First-principles data

r2SCAN+U run on rhombohedral CeAl(BO3)2 [R-3] finished: energy of formation = -3.23 eV/atom
r2SCAN+rVV10 run on trigonal NaInHfCl6 (sodium indium hafnium chloride) [P-31c] finished: calculated least direct gap = 2.94 eV, calculated band gap with spin-orbit coupling = 2.67 eV
Boltzmann equation in r2SCAN+rVV10 run on tetragonal Li2MgGeTe4 [I-4] finished: share of the lattice thermal conductivity that is tunnelling between modes at 300 K by the Boltzmann equation in r2SCAN = 2.39 %, ratio of the best direction's lattice thermal conductivity to the worst's at 300 K by the Boltzmann equation in r2SCAN = 1.11, lattice thermal conductivity in its worst direction at 300 K by the Boltzmann equation in r2SCAN = 2.72 W/(m K), mean width of the phonons, as a share of their frequency, at 300 K by the Boltzmann equation in r2SCAN = 2.01 %, mean lattice thermal conductivity at 300 K by the Boltzmann equation in r2SCAN = 2.82 W/(m K)
r2SCAN with HSE06 band edges run on tetragonal AgZnAsO4 [I-4], fluorine incorporated on the oxygen sublattice, in equilibrium with the phases into which the crystal would decompose finished: formation energy with Fermi level at valence band top (charge +1) = -0.19 eV, formation energy with Fermi level at valence band top (charge 0) = 2.13 eV, formation energy with Fermi level at valence band top (charge -1) = 3.95 eV
r2SCAN+SOC run on tetragonal ordered ZnGe0.5Si0.5N2 [I-42m], CB electrons finished: highest power factor over relaxation time (300 K) = 2.1 ×10¹⁰ W/(m K² s), highest power factor over relaxation time (600 K) = 5.9 ×10¹⁰ W/(m K² s), highest power factor over relaxation time (900 K) = 11 ×10¹⁰ W/(m K² s)
r²SCAN run on hexagonal Hf-Rh-Ir compound HfRhIr [P63/mmc] finished: interband ε2 (3 eV) = 21, interband ε2 (5 eV) = 16
r2SCAN+U run on rhombohedral CaMn4O8 (calcium manganese oxide) [R-3m] finished: net moment = 0.31 μB/atom
r2SCAN with HSE06 band edges run on tetragonal ordered BeGe0.5Si0.5As2 [I-4], hydrogen in an interstitial position, in the growth that favours it most finished: formation energy with Fermi level in mid gap = 2.03 eV
r2SCAN+rVV10 run on LiTe3 [Im-3m] finished: density = 5.71 g/cm³, energy above competing phases = 7 meV/atom, cohesive energy = 2.72 eV/atom, states at Fermi level = 0.32 per eV per atom; vs experiment: LiTe3 (trigonal, P-3c1): density 5.53 g/cm³ (X-ray density)
DFT-LDA run on cubic ZnTiF6 (zinc titanium fluoride) [Fm-3m], neutral zinc-on-titanium antisite, 32-atom cell (remark: doubtful: the moment doesn't fit the electron count, so bands are partly filled on this k-mesh) finished: net spin moment of the cell = 0.518 μB, largest spin moment on one atom = 0.064 μB
r2SCAN+rVV10 run on cubic Cs2NaEuBr6 (cesium sodium europium bromide) [Fm-3m] finished: largest spin moment within a sphere = 6.23 μB
HSE run on rhombohedral MnGa4As4Se [R3m] finished: largest atomic moment = 4.37 μB, magnetisation = 0.00 T, lead of parallel spins over the best other order = -53 meV per magnetic atom